Hf$_2$CSe$_2$ (space group No. 139) / PBE+D3(BJ) / volume of the conventional unit cell (Z = 2): 214.2 Å³
Cs$_2$SnSe$_3$ (space group No. 12) / r2SCAN+rVV10 / volume of the conventional unit cell (24 atoms): 945.4 Å³
L12 LaPd$_3$ (space group No. 221) / B3LYP / volume of the conventional unit cell (Z = 1): 79.00 Å³
Ti$_3$Pt$_3$PbSi$_2$ (space group No. 44) / rev-vdW-DF2 / volume of the conventional unit cell: 331.3 Å³ / number of atoms in the cell: 18